We ran r2SCAN with HSE06 band edges on Va_Sr in SrZnAsF (P4/nmm) and found that its transition level above valence band (0/-1) is 0.04 eV, its transition level below conduction band (0/-1) is 1.46 eV, its transition level above valence band (-1/-2) is 0.16 eV and its transition level below conduction band (-1/-2) is 1.34 eV.
We ran r2SCAN+rVV10 with HSE06 band edges on Va_K in KNdS2 (R-3m) (remark: further charges may be stable; 4f levels left out) and found that its transition level above valence band (+1/-1) is 0.41 eV and its transition level below conduction band (+1/-1) is 2.71 eV.
When Va_O in K2(OH)Br (P2_1/m) is calculated with HSE06 (remark: further charges may be stable), the transition level above valence band (+2/0) is 1.80 eV and the transition level below conduction band (+2/0) is 3.37 eV.
We ran PBE0 on a nearest-neighbor Li_i–N_O pair in B4 ZnO (remark: N_O–Li_i(+4) may not be converged) and found that its transition level above valence band (+4/+1) is 0.44 eV.